Simulation summary

melt-quenched amorphous Nb$_{0.45}$Te$_{0.55}$O$_{x}$ was studied in r²SCAN+rVV10 (remark: a learned potential made the glass), where its mass per unit volume equals 5.006 g cm⁻³, its E-modulus equals 56.881 GPa, its average cation coordination number equals 4.806, its average bond length equals 1.961 Å and its energy of formation from the elements equals -1.955 eV atom⁻¹.
Zr$_{4}$C$_{3}$O (space group C2/m) was studied in r2SCAN, where its crystal density equals 6.73 g cm⁻³, its cohesive energy E$_{c}$ equals 7.58 eV atom⁻¹ and its total DOS at the Fermi energy equals 0.25 per eV per atom.
SrCu (space group P6$_{3}$/mmc) was studied in optB86b-vdW, where its crystal density equals 4.14 g cm⁻³, its energy relative to competing phases equals -24 meV per atom and its total DOS at the Fermi energy equals 0.54 per eV per atom.
Cs$_{2}$Li$_{2}$Ba$_{2}$MgF$_{10}$ (space group I4/mmm) was studied in r²SCAN+rVV10, where its crystal density equals 4.92 g cm⁻³, its energy relative to competing phases equals 44 meV per atom and its cohesive energy E$_{c}$ equals 4.79 eV atom⁻¹.